DFT results

compound, symmetry, system, functional, remark, result, observed
In3Se2S2(001) surface, "C2/m, No. 12", thickness t = 19.9 Å, DFT-HSE06, -, DOS near E_F (about ±0.2 eV) 0.180 states/eV per atom, -
SnAuSr2, "Amm2, No. 38", in the unit cell of Sr2AuAl, DFT-r2SCAN, -, DOS near E_F (about ±0.2 eV) 0.661 states/eV per atom; mean carrier speed at the Fermi energy 3.860 10⁵ m/s; G_Hill 12.72 GPa; polycrystalline Young's modulus (Hill) 34.74 GPa; polycrystalline Poisson's ratio ν (Hill average) 0.365; longitudinal wave velocity of the polycrystalline aggregate 3.054 km/s, -
tetramanganese nitride, "Pm-3m, No. 221", ε_biax = -1.5% in the (110) plane, DFT-PBEsol, doubtful, DOS near E_F (about ±0.2 eV) 0.920 states/eV per atom; DOS spin polarization near E_F 59.30 %; maximum site-projected spin moment 2.956 μB; E_MAE (easy axis > 0) 0.014 meV/atom; K_u 0.225 MJ/m³; orbital magnetic moment of the most magnetic element 0.020 μB, "Mn4N (Pm-3m): magnetic anisotropy constant 0.088 MJ/m³ (uniaxial Ku, epitaxial (100) film on MgO(001), c/a 0.99, sputtered film); unstrained Mn4N (Pm-3m): ordered moment 3.8 μB (for Mn, 1a site)"
AgCaSi3, "I4mm, No. 107", -, N12, -, DOS near E_F (about ±0.2 eV) 0.192 states/eV per atom, -
CuAuYSi2(100) surface, "I-4m2, No. 119", thickness t = 6.1 Å, DFT-r2SCAN, doubtful, DOS near E_F (about ±0.2 eV) 0.470 states/eV per atom, -
Mo2W3Ta2, "R-3m, No. 166", ε_biax = +2% in the (0001) plane, DFT-HSE06, -, DOS near E_F (about ±0.2 eV) 0.338 states/eV per atom; strain-induced change in total energy 15.91 meV/atom; ⟨σ_∥⟩ (tension positive) 7.810 GPa, -
MoWN, "P4/nmm, No. 129", in the unit cell of VMoN, optB86b-vdW, -, DOS near E_F (about ±0.2 eV) 0.473 states/eV per atom, -
Co3Hf2Si4, "P-3m1, No. 164", -, vdW-DF-C09, -, DOS near E_F (about ±0.2 eV) 0.686 states/eV per atom, -
MnInCaF6, "P312, No. 149", -, DFT (LDA), -, DOS near E_F (about ±0.2 eV) 0.431 states/eV per atom; DOS spin polarization near E_F 100 %; maximum site-projected spin moment 3.661 μB, -
AgAu2Mg2(100) surface, "P4/mbm, No. 127", thickness t = 11.2 Å, DFT-PBEsol, -, DOS near E_F (about ±0.2 eV) 0.373 states/eV per atom, -
SnInMg2Sr(100) surface, "I4mm, No. 107", thickness t = 9.3 Å, r2SCAN+SOC, doubtful, DOS near E_F (about ±0.2 eV) 0.328 states/eV per atom, -
PtCuAl3, Imm2, -, WC, -, DOS near E_F (about ±0.2 eV) 0.248 states/eV per atom, -
SrRuNiSi2, I-4m2, -, HISS+SOC, -, DOS near E_F (about ±0.2 eV) 0.214 states/eV per atom, -
Nb3Ir, Pm-3n, -, SOGGA, -, DOS near E_F (about ±0.2 eV) 0.659 states/eV per atom; G_Hill 113.8 GPa; polycrystalline Young's modulus (Hill) 295.7 GPa; single-crystal elastic constant C11 467.0 GPa; single-crystal elastic constant C12 135.8 GPa; single-crystal elastic constant C44 88.11 GPa, -
AlMgCa, "P-62m, No. 189", -, DFT (LDA), doubtful, DOS near E_F (about ±0.2 eV) 0.545 states/eV per atom, -
Ti4AgAl3, I4/mmm, -, HISS, -, DOS near E_F (about ±0.2 eV) 0.630 states/eV per atom, -
CdAg5, F-43m, -, DFT (LDA), -, DOS near E_F (about ±0.2 eV) 0.351 states/eV per atom, -
chalcopyrite TlCuTe2, -, -, SCAN+rVV10, -, DOS near E_F (about ±0.2 eV) 0.111 states/eV per atom, -
Lu3O, "P6_3/mcm, No. 193", in the unit cell of Sc3O, DFT (LDA), -, DOS near E_F (about ±0.2 eV) 0.816 states/eV per atom, -
NbTi2N3, "Immm, No. 71", "under biaxial strain of -3% in the (010) plane, other dimensions fixed", DFT-PBEsol, -, DOS near E_F (about ±0.2 eV) 0.397 states/eV per atom; strain-induced change in total energy 49.94 meV/atom; ⟨σ_∥⟩ (tension positive) -29.50 GPa, -
Mo4TaNb, "Cmmm, No. 65", shear strain of +1.5% between the [100] and [001] directions, r2SCAN+rVV10, -, DOS near E_F (about ±0.2 eV) 0.407 states/eV per atom; strain-induced change in total energy 1.828 meV/atom; shear component of the stress tensor 2.353 GPa, -
Ni3VTi2, "R-3m, No. 166", -, WC, -, DOS near E_F (about ±0.2 eV) 1.372 states/eV per atom, -
Pd6FeSb, "P4/mmm, No. 123", -, DFT-r2SCAN, -, DOS near E_F (about ±0.2 eV) 0.530 states/eV per atom; DOS spin polarization near E_F -45.59 %; maximum site-projected spin moment 3.582 μB, -
TaHfB4, "Pmmm, No. 47", in the unit cell of HfZrB4, WC, -, DOS near E_F (about ±0.2 eV) 0.257 states/eV per atom, -